First-principles data

formula, symmetry, functional, remark, result
Mn2STe, Cm, PBEsol, -, volume of the unit cell 171.6 Å³; number of formula units Z 2
In4P3As, "I-42m, tetragonal", PBEsol, -, volume of the unit cell 417.2 Å³; number of formula units Z 2
Co4SiGe3, "Cm, monoclinic", SevenNet-l3i5 (machine-learned potential), -, cell volume V 209.8 Å³; number of atoms in the cell 16
Pt2DyGe2, "I4/mmm, tetragonal", r2SCAN, -, volume of the unit cell 184.6 Å³; number of formula units Z 2; volume per atom 18.46 Å³
TlPb2Sb, P4/nmm, r2SCAN, -, unit cell volume (Z = 2) 247.2 Å³; volume per atom 30.90 Å³
Cd5S3Se2, "R-3m, rhombohedral", PBE, -, "volume of the unit cell (hexagonal axes, 30 atoms) 658.9 Å³"
rubidium metavanadate, "Pbcm, orthorhombic", r2SCAN, -, cell volume 344.0 Å³; number of formula units Z 4
RuAgRbCl6, "P312, trigonal", r2SCAN, -, unit cell volume 271.5 Å³; number of formula units Z 1; volume per atom 30.16 Å³
AuNaRbSb, "Ama2, orthorhombic", PET-OMAD-S (machine-learned potential), -, cell volume V (16 atoms) 500.2 Å³
Pt3Mn2Nb, "P4/mmm, tetragonal", r2SCAN, -, volume of the conventional unit cell 91.32 Å³; number of atoms in the cell 6
InSc4N5, "Immm, orthorhombic", SevenNet-l3i5 (machine-learned potential), -, volume of the unit cell 236.7 Å³; number of formula units Z 2
PdRb2Cs2Te2Cl2, "Cmmm, orthorhombic", rev-vdW-DF2, -, cell volume 623.2 Å³; number of atoms in the cell 18
SrTiO3, P4mm, SevenNet-l3i5 (machine-learned potential), -, unit-cell volume (5 atoms) 61.78 Å³
SmPtGe, Imm2, PBE, -, volume of the unit cell (Z = 4) 247.0 Å³; volume per atom 20.58 Å³
MoIr2O7, "P2_1/c, monoclinic", r²SCAN+rVV10, -, cell volume V 441.2 Å³; number of atoms in the cell 40
NbAu3Te3Se, "R3m, rhombohedral", r²SCAN+rVV10, -, volume of the unit cell (hexagonal axes) 699.6 Å³; number of atoms in the cell 24; volume per atom 29.15 Å³
WFeRhPt, I-4m2, r2SCAN, -, cell volume V (8 atoms) 112.8 Å³
TiVGaAl, Pmmm, HISS, -, unit cell volume 58.83 Å³; number of formula units Z 1
FeCuRbTe2, "I-4m2, tetragonal", r2SCAN, "not the ground state; doubtful: the run may have ended in a false, metastable or unconverged electronic or spin state", volume of the conventional unit cell (10 atoms) 277.1 Å³
AlTa2, "P6_3/mmc, hexagonal", LAK, -, volume of the unit cell 105.3 Å³; number of atoms in the cell 6
stannite Cu2ZnSiTe4, I-42m, HSE06, -, unit-cell volume (Z = 2) 428.7 Å³
2H-SiGe, -, LDA, -, unit-cell volume 83.63 Å³; number of formula units Z 2
WNi3Ga2, P4/mmm, PET-OMat-S (machine-learned potential), -, unit cell volume 75.93 Å³; number of atoms in the cell 6
SnNiPtSc, "F-43m, cubic", vdW-DF3-opt1, -, volume of the unit cell 259.4 Å³; number of atoms in the cell 16
Sn2AgLi2, "I4_1/amd, tetragonal", r²SCAN+rVV10, -, cell volume (20 atoms) 414.2 Å³
Al3CuRu4Nb2, "Amm2, orthorhombic", LDA, -, volume of the unit cell (Z = 2) 278.0 Å³; volume per atom 13.90 Å³
rock-salt lead selenide, -, MACE-MPA-0 (machine-learned potential), -, volume of the unit cell (Z = 4) 241.7 Å³; volume per atom 30.22 Å³
ScIn2GaO6, R3, MACE-MPA-0 (machine-learned potential), -, volume of the unit cell (hexagonal axes) 362.5 Å³; number of formula units Z 3
C19H14O2, "P-1, triclinic", r²SCAN+rVV10, -, cell volume V 654.5 Å³; number of atoms in the cell 70; volume per atom 9.350 Å³
half-Heusler NiScSb, "F-43m, cubic", PET-OMAD-S+D3(BJ) (machine-learned potential), -, conventional cell volume 211.3 Å³; number of atoms in the cell 12
Cu2CaSr3Sb2, "P-4m2, tetragonal", MACE-MPA-0 (machine-learned potential), -, unit cell volume 234.7 Å³; number of formula units Z 1; volume per atom 29.34 Å³
Zn2Mg2KP3, "R-3m, rhombohedral", PBEsol, -, unit cell volume (hexagonal axes) 506.4 Å³; number of atoms in the cell 24